Calculated properties

DFT-r2SCAN run on monoclinic CoLaMg3 in No. 11 finished: spectral width of the indefinite-permittivity range = 0.00 eV, average interband dielectric loss factor ε″ over the 800–2500 nm band = 50